First-principles data

1. Tl2PbSn (P4mm): r2SCAN+rVV10 volume of the unit cell (4 atoms) 116.7 Å³
2. Cd$_{4}$SeTe$_{3}$ (I$\bar{4}$2m, no. 121): Stillinger-Weber (force field) volume of the unit cell 517.0 Å³, number of atoms in the cell 16
3. Mg$_{4}$Se$_{3}$O (P$\bar{4}$3m, no. 215): LDA volume of the unit cell (Z = 1) 167.1 Å³
4. GaAlBAs$_{3}$ (Cm, no. 8): r2SCAN volume of the unit cell (12 atoms) 234.2 Å³, volume per atom 19.52 Å³
5. TiVZn2 (P4/mmm): r2SCAN volume of the unit cell 58.16 Å³, number of formula units Z 1
6. Sc$_{3}$HfTa$_{2}$P$_{6}$ (C2/m, no. 12): PBEsol volume of the unit cell (24 atoms) 406.9 Å³, volume per atom 16.95 Å³
7. Ti$_{3}$V$_{3}$C$_{4}$Si$_{2}$ (P3m1, no. 156): AM05 volume of the unit cell 131.7 Å³, number of atoms in the cell 12
8. Cs$_{2}$AgInBr$_{6}$ (P4/mmm, no. 123): optB88-vdW volume of the unit cell (10 atoms) 338.6 Å³
9. Mg$_{4}$In$_{3}$Sn$_{2}$ (P$\bar{1}$, no. 2): r2SCAN volume of the unit cell 211.9 Å³, number of atoms in the cell 9
10. ScTaO$_{4}$ (C2/c, no. 15): MACE-MPA-0 (machine-learned potential) volume of the unit cell 272.9 Å³, number of atoms in the cell 24
11. Gd2CuO2N (Immm): r2SCAN+rVV10 volume of the unit cell 174.5 Å³, number of formula units Z 2
12. In$_{2}$TeSe$_{4}$ (C2/m, no. 12): r2SCAN+rVV10 volume of the unit cell (Z = 2) 401.4 Å³